DFT results

1. Ag3SbO4 (P4122): HSE06 with spin–orbit coupling ni(600 K) 3.6e+15 cm⁻³, ni(900 K) 2e+17 cm⁻³
2. BiInS3 (Pnma): r2SCAN with spin–orbit coupling ni(900 K) 3.3e+16 cm⁻³